First-principles data

| compound | space group | method | result |
|---|---|---|---|
| PbSnSeTe | P4/mmm | RPBE | cell volume (4 atoms) 132.0 Å³; volume per atom 33.00 Å³ |
| parascandolaite (KMgF3) | - | r2SCAN+D3(BJ) | cell volume 62.24 Å³; number of formula units Z 1 |
| InAl4Sb5 | I-4 | r2SCAN+rVV10 | cell volume 602.8 Å³; number of formula units Z 2 |
| orthorhombic Ga4BPAs4 | Imm2, #44 | PET-OMAD-S (machine-learned potential) | cell volume 401.7 Å³; number of atoms in the cell 20 |
| trigonal LaAl2B2 | P-3m1, #164 | rMS-RPBEl | cell volume (5 atoms) 83.04 Å³; volume per atom 16.61 Å³ |
| monoclinic AgNbO3 | C2/m, #12 | r²SCAN | cell volume 569.2 Å³; number of formula units Z 8 |
| orthorhombic Ni2MnIrO8 | Cmmm, #65 | r²SCAN | cell volume 227.3 Å³; number of formula units Z 2 |
| tetragonal SrSc2In2 | P4/mbm, #127 | r²SCAN | cell volume (Z = 2) 261.8 Å³ |
| tetragonal LiSrSb | P4/nmm, #129 | GGA-PBEsol | cell volume (6 atoms) 161.4 Å³; volume per atom 26.90 Å³ |
| MgSnTeO6 | P312 | r²SCAN | cell volume 99.18 Å³; number of formula units Z 1; volume per atom 11.02 Å³ |
| monoclinic TaIrO4 | C2/m, #12 | GGA-PBEsol | cell volume 314.0 Å³; number of formula units Z 4; volume per atom 13.08 Å³ |
| rhombohedral ordered Ga0.5Al0.5P | R3m, #160 | GGA-PBEsol | cell volume (hexagonal axes) 247.1 Å³; number of atoms in the cell 12 |
| orthorhombic V2Cu | Fmmm, #69 | WC | cell volume (12 atoms) 149.7 Å³ |
| orthorhombic Nb5CuP3 | Amm2, #38 | r²SCAN | cell volume 271.4 Å³; number of formula units Z 2 |
| orthorhombic InAl2N3 | Cmc21, #36 | r2SCANh | cell volume 282.7 Å³; number of formula units Z 4 |
| rock-salt TiN | Fm-3m, #225 | LDA | cell volume 72.61 Å³; number of atoms in the cell 8; volume per atom 9.076 Å³ |